First-principles data

SnGeO4 (Cmmm, orthorhombic) by GGA-PBEsol -> volume of the unit cell (12 atoms) 129.4 Å³, volume per atom 10.78 Å³
MgMnO2 (P21/m) by PET-OMat-S (machine-learned potential) -> cell volume (16 atoms) 169.4 Å³
Zn2CdMgO4 (P4mm, tetragonal) by LDA -> unit cell volume 82.74 Å³, number of atoms in the cell 8, volume per atom 10.34 Å³
rock-salt CaTe (Fm-3m) by GGA-PBEsol -> unit cell volume (Z = 4) 250.0 Å³, volume per atom 31.25 Å³
CrGa2O5 (C2/m, monoclinic) by r2SCAN+U+rVV10 -> volume of the conventional unit cell 1600 Å³, number of atoms in the cell 160, volume per atom 10.00 Å³
NbNiSi (P4/nmm) by LDA -> unit-cell volume (Z = 2) 78.18 Å³
Pd5Se (P-1, triclinic) by PET-OMat-S (machine-learned potential) -> volume of the unit cell 94.03 Å³, number of formula units Z 1
InLaY2O (P4/mmm, tetragonal) by r²SCAN -> volume of the unit cell (Z = 1) 117.0 Å³
Ta2Na2O5 (P42/mmc, tetragonal) by r²SCAN -> volume of the conventional unit cell 486.4 Å³, number of formula units Z 4, volume per atom 13.51 Å³
Co5Al4Si (P4/mmm) by LDA (remark: doubtful) -> cell volume (Z = 1) 107.4 Å³, volume per atom 10.74 Å³
Sn3GaCo4 (R3, rhombohedral) by r²SCAN -> unit-cell volume (hexagonal axes, Z = 3) 355.7 Å³
ZnPb4S3Se2 (I4mm, tetragonal) by r²SCAN -> unit cell volume (20 atoms) 526.9 Å³
Ba4SSe3 (Cmmm) by TM -> cell volume 560.7 Å³, number of formula units Z 2, volume per atom 35.04 Å³
Hg2Cd2MgSe5 (R3m, rhombohedral) by BEEF-vdW -> volume of the conventional unit cell (hexagonal axes) 911.4 Å³, number of formula units Z 3
Li4CaN2 (I41/amd) by r²SCAN -> volume of the unit cell (Z = 4) 357.0 Å³
Zn2Cd3S4Se (R3m, rhombohedral) by PET-OMat-S (machine-learned potential) -> unit cell volume (hexagonal axes) 732.0 Å³, number of formula units Z 3
Re2S3Te (Pm) by r2SCAN+D3(BJ) -> unit cell volume (6 atoms) 118.9 Å³
AgPd2Si3Sb2P6 (I-42m, tetragonal) by GGA-PBEsol -> unit cell volume 1044 Å³, number of atoms in the cell 56
Al3Ga2As4N (R3m, rhombohedral) by GFN1-xTB (tight binding) -> unit cell volume (hexagonal axes) 614.8 Å³, number of atoms in the cell 30
GaBSb2 (R3m, rhombohedral) by GGA-PBE -> volume of the conventional unit cell (hexagonal axes) 287.3 Å³, number of formula units Z 3, volume per atom 23.94 Å³
LiHoO2 (R-3m) by GGA-PBEsol -> volume of the unit cell (hexagonal axes, Z = 3) 142.0 Å³
InO (P41212) by r²SCAN -> unit cell volume (16 atoms) 351.9 Å³
ZrSn2Se6 (C2/m) by r2SCAN+D3(BJ)-ATM+SOC -> conventional cell volume (18 atoms) 477.8 Å³
Mo2Hg2O7 (P-1, triclinic) by r2SCAN+rVV10 -> volume of the conventional unit cell (22 atoms) 320.1 Å³